DFT results

| compound | symmetry | case | method | remark | result |
|---|---|---|---|---|---|
| Ta2Li | P21/m | - | r²SCAN | - | DOS near EF (about ±0.2 eV) 1.014 states/eV per atom |
| Hf3Sn | P42/n | - | r2SCAN+rVV10 | - | enthalpy of formation -0.26 eV atom⁻¹ |
| Nb5Mo | P4/mmm | - | r2SCAN+rVV10 | - | density 8.92 g cm⁻³; E_compound − E_competing phases 6 meV per atom; atomization energy per atom 6.69 eV atom⁻¹; density of states at the Fermi level 1.09 per eV per atom |
| Pt15CuZn4 | P4/mmm | - | r²SCAN | - | Pt 5d partial density of states at the Fermi level per eV per Pt atom 0.85; Cu 3d partial density of states at the Fermi level per eV per Cu atom 0.27; Zn 3d partial density of states at the Fermi level per eV per Zn atom 0.017 |
| Ca2NiAu | Amm2 | - | r²SCAN | - | Ni 3d electron count per atom (filled states) 9.2; centre of gravity of the occupied Ni 3d states with respect to the Fermi energy -1.10 eV; Au 5d electron count per atom (filled states) 9.8; centre of gravity of the occupied Au 5d states with respect to the Fermi energy -5.02 eV |
| Ti5NbC3 | C2/m | - | r²SCAN | - | electronic density of states at the Fermi level N(EF) 0.56 per eV per atom |
| Y5ZrPt6 | Immm | - | r²SCAN | - | interband ε2 at 0.5 eV 44; interband ε2 at 0.75 eV 23; interband ε2 at 1 eV 16; interband ε2 at 1.25 eV 9.9; interband ε2 at 1.5 eV 10; interband ε2 at 2 eV 12 |
| YTi4Co5 | P4/mmm | - | r²SCAN | - | mean imaginary part of the interband dielectric function from 800 to 2500 nm 20 |
| amorphous As19Ge11Se70 | - | - | r2SCAN+rVV10 | a learned potential made the glass | harmonic vibrational heat capacity per unit mass at 100 K 0.222 kJ/(kg K); harmonic vibrational heat capacity per unit mass at 150 K 0.265 kJ/(kg K); harmonic vibrational heat capacity per unit mass at 200 K 0.286 kJ/(kg K); harmonic vibrational heat capacity per unit mass at 250 K 0.298 kJ/(kg K); harmonic vibrational heat capacity per unit mass at 300 K 0.305 kJ/(kg K); harmonic vibrational heat capacity per unit mass at 400 K 0.312 kJ/(kg K) |
| PtSi(210)–TiN(001) interface | - | - | r2SCAN+rVV10 | - | interfacial cleavage energy 1.65 J m⁻²; work of adhesion (limited to the metal's work of cohesion) 1.65 J m⁻²; contact angle (CA) 94 deg; metal–substrate distance 2.03 Å |
| Ca2Pt2O7 | Fd-3m | - | HSE06 | - | calculated energy gap 0.00 eV |
| VMn2GaO6 | R3 | +0.8% biaxial strain parallel to (0001) | MACE-MPA-0 (machine-learned potential) | - | energy difference ΔE with respect to the unstrained lattice 1.232 meV per atom; mean in-plane normal stress in the tension-positive convention 2.268 GPa |